Calculated properties

half-Heusler TaFeSb was studied in PBEsol, where its unit-cell volume equals 204.2 Å³ and its number of formula units Z equals 4. Within r2SCAN, orthorhombic Na5InO4 [Pmmn] is found to have a volume of the conventional unit cell of 304.2 Å³, a number of atoms in the cell of 20 and a volume per atom of 15.21 Å³. trigonal PdNi3Si2 [P-3m1] was studied in PBE, where its unit cell volume (6 atoms) equals 71.63 Å³. Zr4InC2Bi [P-6m2] was studied in r2SCAN, where its unit cell volume (Z = 1) equals 148.8 Å³. Within LDA, antifluorite magnesium methanide is found to have a volume of the conventional unit cell (Z = 4) of 153.7 Å³ and a volume per atom of 12.81 Å³. trigonal Cd6SSe4Te [P3m1] was studied in PBEsol, where its cell volume equals 343.9 Å³ and its number of atoms in the cell equals 12. monoclinic SiGe [C2/c] was studied in PET-OMAD-S (machine-learned potential), where its volume of the conventional unit cell equals 339.8 Å³, its number of atoms in the cell equals 16 and its volume per atom equals 21.24 Å³. graphane (CH) [P-3m1] was studied in r2SCAN, where its volume of the unit cell equals 27.12 Å³ and its number of formula units Z equals 2. trigonal SnSi3 [P3m1] was studied in SCAN, where its unit cell volume equals 93.26 Å³ and its number of formula units Z equals 1. cubic titanium monoarsenide [Fm-3m] was studied in r2SCAN, where its unit cell volume (Z = 4) equals 139.0 Å³ and its volume per atom equals 17.38 Å³. Within SevenNet-l3i5 (machine-learned potential), rhombohedral MgTiCl6 [R-3] is found to have a unit cell volume (hexagonal axes) of 565.4 Å³ and a number of formula units Z of 3. NaCl-type sodium bromide was studied in PET-OMat-S+D3(BJ) (machine-learned potential), where its unit cell volume equals 204.7 Å³ and its number of formula units Z equals 4. Within r2SCAN+U, triclinic AgCu2(O2)(SO4)2 [P-1] is found to have a cell volume V (15 atoms) of 184.0 Å³ and a volume per atom of 12.27 Å³. half-Heusler TiCoSb [F-43m] was studied in PET-OMat-S+D3(BJ) (machine-learned potential), where its cell volume equals 197.0 Å³ and its number of formula units Z equals 4. hexagonal Ta2NbB6 [P6/mmm] was studied in WC, where its volume of the conventional unit cell equals 81.78 Å³ and its number of formula units Z equals 1. Within SevenNet-0 (machine-learned potential), NiSn2 [Fm-3m] is found to have a cell volume V (Z = 4) of 249.6 Å³.